{"formula": "MgTaN2", "sg": "I41/amd", "xc": "r2SCAN", "r²SCAN fraction of the positive part of CTE(300 K) compensated by modes with γi < 0 [%]": 0.00, "direction-averaged CLTE at 300 K (full QHA with r2SCAN) [ppm/K]": 8.9}